Calculated properties

r²SCAN predicts that Cd2OS [Cm] has an effective e_33 along the optimum direction of 0.81 C/m², a largest longitudinal piezoelectric modulus d of 17.3 pC/N, a maximum shear piezoelectric coefficient d of 29.6 pC/N, an absolute value of the hydrostatic piezoelectric modulus d_h of 4.0 pC/N, a longitudinal g_max of 144 mV m/N and a largest electromechanical coupling k_t² of 6.2 %.
r²SCAN gives Sr2P6O17 [P21] an effective e_33 along the optimum direction of 0.68 C/m², a largest longitudinal piezoelectric modulus d of 10.2 pC/N, a maximum shear piezoelectric coefficient d of 9.7 pC/N, a longitudinal g_max of 145 mV m/N, a max. e31,f (clamped film) of 0.28 C/m² and an energy harvesting figure of merit in the optimum orientation of 1.4 GPa.